First-principles data

Formula; Space group; Theory; Result
Ca₄SbBr₅; C2/m; r2SCAN; cell volume (20 atoms) 671.1 Å³
InCl; Cmcm; rev-vdW-DF2; cell volume (Z = 4) 233.3 Å³
LaTeSe₂O; P4/nmm; r2SCAN; "cell volume 239.2 Å³; number of formula units Z 2"
Ba₁₁(CN₂)₂N₆; P4₂/mnm; r2SCAN; "cell volume 1087 Å³; number of atoms in the cell 46"